## HfZr2TaN4 (P2/m)
r2SCAN meta-GGA results
energy above the hull (EAH): 115 meV/atom
cohesive energy E<sub>c</sub>: 7.30 eV/atom
D(E<sub>F</sub>): 0.34 per eV per atom
unrenormalised electronic heat capacity coefficient: 6.48 mJ/(mol K²)
density: 10.76 g/cm³
E<sub>form</sub> (SOC): -1.693 eV/atom

## Ru<sub>3</sub>RhPt<sub>2</sub> (P3m1, #156)
PBEsol+DMFT results
Sommerfeld constant: 17.034 mJ/(mol K²)

## CaZrGeO5 (P-1)
r2SCAN meta-GGA results
constant-volume heat capacity (Cv, 50 K): 22.4 J/(mol K)
constant-volume heat capacity (Cv, 100 K): 64.8 J/(mol K)
constant-volume heat capacity (Cv, 200 K): 121.6 J/(mol K)
constant-volume heat capacity (Cv, 298 K): 151.2 J/(mol K)
constant-volume heat capacity (Cv, 600 K): 184.0 J/(mol K)
constant-volume heat capacity (Cv, 1000 K): 193.6 J/(mol K)

## LaHfAs<sub>2</sub> (R-3m, #166)
r2SCAN meta-GGA results
energy above the hull (EAH): 20 meV/atom
cohesive energy E<sub>c</sub>: 5.48 eV/atom
D(E<sub>F</sub>): 0.40 per eV per atom
unrenormalised electronic heat capacity coefficient: 3.72 mJ/(mol K²)
density: 8.10 g/cm³
E<sub>form</sub> (SOC): -1.473 eV/atom

## Ti<sub>6</sub>AgSn (P-6m2, #187)
PBEsol+DMFT results
Sommerfeld constant: 26.960 mJ/(mol K²)

## Sc<sub>11</sub>Os<sub>4</sub> (Fm-3m, #225)
r2SCAN meta-GGA results
energy above the hull (EAH): 0.0 meV/atom
cohesive energy E<sub>c</sub>: 5.51 eV/atom
D(E<sub>F</sub>): 0.47 per eV per atom
unrenormalised electronic heat capacity coefficient: 16.8 mJ/(mol K²)
density: 7.04 g/cm³
E<sub>form</sub> (SOC): -0.387 eV/atom

## Pd3InSn2Sb6 (R-3)
PBEsol+DMFT results
Sommerfeld constant: 13.12 mJ/(mol K²)

## BaSr<sub>3</sub>Ca<sub>2</sub>Tc<sub>2</sub>O<sub>12</sub> (P-4, #81)
PBEsol+DMFT results
Sommerfeld constant: 57.62 mJ/(mol K²)

## NbVCrFe (F-43m, #216)
r2SCAN meta-GGA results
energy above the hull (EAH): 124 meV/atom
cohesive energy E<sub>c</sub>: 4.75 eV/atom
D(E<sub>F</sub>): 0.73 per eV per atom
unrenormalised electronic heat capacity coefficient: 6.88 mJ/(mol K²)
density: 7.53 g/cm³

## VRuCoNi (Pmmm, #47)
PBEsol+DMFT results
Sommerfeld constant: 16.964 mJ/(mol K²)

## NiCuSb<sub>2</sub> (P-3m1, #164), -1% (11-20) biaxial strain
PBEsol+DMFT results
Sommerfeld constant: 3.984 mJ/(mol K²)

## PdSi<sub>6</sub> (Cmcm, #63)
PET-MAD, harmonic, on a structure that the potential relaxed and DFT didn't results
first phononic band gap edge ratio from a machine-learned interatomic potential (upper/lower, 1 when there is no gap): 1
E<sub>ZP</sub> (ML potential): 56.0 meV/atom
vibrational contribution to the entropy at T = 298 K (ML potential): 151.2 J/(mol K)